r2SCAN predicts that PdFeSb [P4/nmm] has a total magnetic moment of 2.84 μB/formula unit.
PBE+U gives Gd3Ga2Al10 [Imm2] (remark: another spin order may be lower) a total magnetic moment of 22.01 μB/formula unit.